Computed values

We ran PBEsol on OS7Sn4 (space group No. 146) (remark: doubtful: the cell and its end members may not have kept one structure) and found that its mixing energy relative to SnO2 and SnS2 in the Pa-3 structure is 73.38 meV per atom.